Calculated properties

r2SCAN with HSE06 band edges predicts that the interface between Ti<sub>5</sub>Si<sub>3</sub> and Si(111), with As segregated at the interface (remark: this method failed its lab check) has an n-type Schottky barrier height of 0.37 eV and a p-type Schottky barrier height of 0.75 eV.

r2SCAN+rVV10 with HSE06 band edges gives bcc W(110) deposited on monoclinic Ga<sub>2</sub>O<sub>3</sub>(100) (remark: this method failed a lab check: a barrier's change between two metals on one substrate) an n-type Schottky barrier height of 0.575 eV and a p-type Schottky barrier height of 3.59 eV. In the lab, W on Ga2O3 (β) shows a Schottky barrier for electrons of 1.05 eV (unintentionally doped, e-beam evaporated contact, ideality factor 2.68, I-V).

r2SCAN with HSE06 band edges predicts that ZrB2 on β-Ga2O3(001) (remark: this method failed its lab check) has an n-type Schottky barrier height of 0.29 eV and a p-type Schottky barrier height of 3.89 eV.

r2SCAN+rVV10 with HSE06 band edges gives P-6m2 WC(10-10) on P-4m2 InGaAs2(112) [zincblende (110)] (remark: this method failed a lab check: a barrier's change between two metals on one substrate) an n-type Schottky barrier height of -0.21 eV and a p-type Schottky barrier height of 0.77 eV.

r2SCAN+rVV10 with HSE06 band edges gives P-3m1 PtSe2(0001) on I-42m Cu2ZnGeS4(110) (remark: this method failed a lab check: a barrier's change between two metals on one substrate) an n-type Schottky barrier height of 0.75 eV and a p-type Schottky barrier height of 0.91 eV.

r2SCAN with HSE06 band edges predicts that Al on α-Ga2O3(0001) (remark: this method failed its lab check) has an n-type Schottky barrier height of -0.29 eV and a p-type Schottky barrier height of 4.91 eV.

r2SCAN with HSE06 band edges gives the interface between C<sub>49</sub>-TiSi<sub>2</sub> and AlGaN<sub>2</sub>(0001) (remark: this method failed its lab check) an n-type Schottky barrier height of 1.33 eV and a p-type Schottky barrier height of 2.86 eV.

r2SCAN with HSE06 band edges gives the interface between Lu<sub>5</sub>Si<sub>3</sub> and Ge(100) an n-type Schottky barrier height of 0.246 eV and a p-type Schottky barrier height of 0.407 eV.

r2SCAN+rVV10 with HSE06 band edges predicts that I4/mmm VNi3(001) on P-4m2 AlInAs2(100) [zincblende (110)] (remark: this method failed a lab check: a barrier's change between two metals on one substrate) has an n-type Schottky barrier height of 0.333 eV and a p-type Schottky barrier height of 1.06 eV.

r2SCAN with HSE06 band edges gives the interface between PdIn and ZnO(10-10) (remark: this method failed its lab check) an n-type Schottky barrier height of 0.06 eV and a p-type Schottky barrier height of 2.44 eV.

r2SCAN+rVV10 with HSE06 band edges predicts that δ-NbN(100) deposited on Rb<sub>2</sub>P<sub>3</sub>(011) (remark: this method failed a lab check: a barrier's change between two metals on one substrate) has an n-type Schottky barrier height of 0.793 eV and a p-type Schottky barrier height of 0.563 eV.

r2SCAN+rVV10 with HSE06 band edges gives 1L-SnO/NbC(100) (remark: this method failed a lab check: a barrier's change between two contacts, against spectra) an n-type Schottky barrier height of 1.331 eV and a p-type Schottky barrier height of 2.658 eV.